compound & system & method & remark & transition level ε(0/-) measured from the VBM [eV] & transition level ε(0/-) measured down from the CBM [eV] & transition level ε(+/-) measured from the VBM [eV] & transition level ε(+/-) measured down from the CBM [eV] \\
\hline
amorphous O$_{62.5}$Al$_{25}$Si$_{12.5}$ & O-site F (F$_{O}$), mean value for the sites sampled & DFT-HSE06 & this method failed its lab check; a learned potential made the glass; HSE06 spreads holes too much in silica & 3.46 & 2.28 & 4.11 & 1.63 \\